Calculated properties

monoclinic CdCu₂Se₃SnTe (Cm) was studied in AM05, where its calculated band gap equals 0.00 eV.

hexagonal CInNbTi (P6̄m2) was studied in r2SCAN, where its unscreened plasma energy of free electrons equals 2.92 eV, its least unscreened plasma energy over polarisations equals 2.15 eV, its lowest plasmon equals 16.24 eV, its sunlight absorbed by an opaque piece equals 47 %, its daylight through a 10 nm film equals 22 % and its width of hyperbolic range equals 0.00 eV.